Pt4Pd4MgCd (C2/m) / DFT-HSE06 / conventional cell volume 309.6 Å³ / number of formula units Z 2 / volume per atom 15.48 Å³
InSbSe2 (R-3m) / DFT-r2SCAN / conventional cell volume (hexagonal axes) 326.9 Å³ / number of atoms in the cell 12